Computed values

When Hg5 Na1 Pd3 in P6/mmm is calculated with DFT-r2SCAN, the frequency of the highest optical mode at q = 0 neglecting LO–TO splitting is 211 cm^-1, the minimum optical vibrational frequency is 33 cm^-1 and the in-phase vibration frequency of Na and its periodic replicas is 68 cm^-1. When Ca1 Cu5 in P6/mmm is calculated with DFT-r2SCAN, the frequency of the highest optical mode at q = 0 neglecting LO–TO splitting is 263 cm^-1, the minimum optical vibrational frequency is 102 cm^-1 and the in-phase vibration frequency of Ca and its periodic replicas is 165.6 cm^-1.